Computed values

According to vdW-DF-C09, L12 Pt3In (Pm-3m) has a density of states within about 0.2 eV of the Fermi level of 0.754 states/eV per atom and a mean Fermi velocity of 3.947 10⁵ m/s. At the rev-vdW-DF2 level, tetragonal LaC2 (I4/mmm) (+1% biaxial strain in the (001) plane) shows a density of states within about 0.2 eV of the Fermi level of 0.343 states/eV per atom and a mean Fermi velocity of 7.191 10⁵ m/s. At the PBEsol+D3(BJ) level, beta-MgAg (on the lattice of MgHg) shows a density of states within about 0.2 eV of the Fermi level of 0.299 states/eV per atom and a mean Fermi velocity of 12.54 10⁵ m/s. According to DFT-LDA, L21 HfNi2Sn has a density of states within about 0.2 eV of the Fermi level of 0.506 states/eV per atom and a mean Fermi velocity of 4.155 10⁵ m/s. According to r2SCAN meta-GGA, rutile-type osmium dioxide (at 10 GPa) has a density of states within about 0.2 eV of the Fermi level of 0.354 states/eV per atom. According to DFT-LDA, NiAs-type vanadium phosphide has a density of states within about 0.2 eV of the Fermi level of 0.602 states/eV per atom. According to revPBE, nickeline (nickel arsenide) (+2% biaxial strain in the (0001) plane, other dimensions held) has a density of states within about 0.2 eV of the Fermi level of 0.702 states/eV per atom, an energy relative to the unstrained cell of 9.561 meV/atom and a mean in-plane stress, positive in tension of 4.771 GPa. At the WC level, PdRuGe (F-43m) shows a density of states within about 0.2 eV of the Fermi level of 0.776 states/eV per atom and a mean Fermi velocity of 4.709 10⁵ m/s. At the r2SCAN meta-GGA level, TiRuPtSi2 (I-4m2) shows a density of states within about 0.2 eV of the Fermi level of 0.493 states/eV per atom, a shear modulus (Hill average) of 73.85 GPa, a Young's modulus (Hill average) of 197.2 GPa, an elastic constant C11 of 304.5 GPa, an elastic constant C12 of 156.8 GPa and an elastic constant C13 of 128.7 GPa. At the r2SCAN meta-GGA level, the (100) surface of AuTlSe2 (I-4m2) (5.5 Å film) (remark: doubtful: the cells may differ in a second way, such as a distortion that only some of them made, so their differences needn't come from the stated change) shows a density of states within about 0.2 eV of the Fermi level of 0.710 states/eV per atom. According to optB88-vdW, YGa2 (P6/mmm) has a density of states within about 0.2 eV of the Fermi level of 0.405 states/eV per atom and a mean Fermi velocity of 6.340 10⁵ m/s. According to PW91, a sheet of TaSTe (two layers, turned 180°, S over S) has a density of states within about 0.2 eV of the Fermi level of 0.735 states/eV per atom. At the r2SCAN meta-GGA level, TaNbSi (P3m1) shows a density of states within about 0.2 eV of the Fermi level of 0.435 states/eV per atom and a mean Fermi velocity of 5.333 10⁵ m/s. According to DFT (PBE), NbMo5 (Cmmm) has a density of states within about 0.2 eV of the Fermi level of 0.556 states/eV per atom. At the DFT-LDA level, hcp hafnium shows a density of states within about 0.2 eV of the Fermi level of 0.847 states/eV per atom and a mean Fermi velocity of 3.369 10⁵ m/s. According to PW91, the (110) surface of IrRhZnGe (F-43m) (6.5 Å film) has a density of states within about 0.2 eV of the Fermi level of 0.550 states/eV per atom. At the r2SCAN meta-GGA level, δ-tungsten mononitride (P-6m2) (on the lattice of WC) shows a density of states within about 0.2 eV of the Fermi level of 0.487 states/eV per atom and a mean Fermi velocity of 7.205 10⁵ m/s. At the r2SCAN meta-GGA level, Nb2CN (P4/mmm) (+1% biaxial strain in the (001) plane, other dimensions held) shows a density of states within about 0.2 eV of the Fermi level of 0.437 states/eV per atom, a mean Fermi velocity of 8.048 10⁵ m/s and a mean in-plane stress, positive in tension of 7.367 GPa. At the vdW-DF-cx level, L21 ScNi2Sn shows a density of states within about 0.2 eV of the Fermi level of 0.621 states/eV per atom and a mean Fermi velocity of 3.732 10⁵ m/s. At the MS2 level, silver antimony selenide (R-3m) shows a density of states within about 0.2 eV of the Fermi level of 0.106 states/eV per atom. At the DFT (PBE) level, AlCu (P4/nmm) shows a density of states within about 0.2 eV of the Fermi level of 0.247 states/eV per atom and a mean Fermi velocity of 9.412 10⁵ m/s. According to r2SCAN meta-GGA, L10 PdAu (P4/mmm) (remark: doubtful) has a density of states within about 0.2 eV of the Fermi level of 0.558 states/eV per atom. At the r2SCAN meta-GGA level, Ir3Si (Pm-3m) (on the lattice of Ni3Si) shows a density of states within about 0.2 eV of the Fermi level of 0.664 states/eV per atom, a Drude plasma energy (mean over directions) of 6.665 eV and a resistivity times mean free path, ρλ (mean over directions) of 6.444 10⁻¹⁶ Ω m². At the r2SCAN meta-GGA level, Mo2CAl (P-6m2) (on the lattice of Mo2CSi) shows a density of states within about 0.2 eV of the Fermi level of 0.515 states/eV per atom, a mean Fermi velocity of 3.749 10⁵ m/s, a Drude plasma energy (mean over directions) of 4.374 eV, a Drude plasma energy (in the basal plane) of 4.978 eV, a Drude plasma energy (along c) of 2.801 eV and a resistivity times mean free path, ρλ (mean over directions) of 11.14 10⁻¹⁶ Ω m².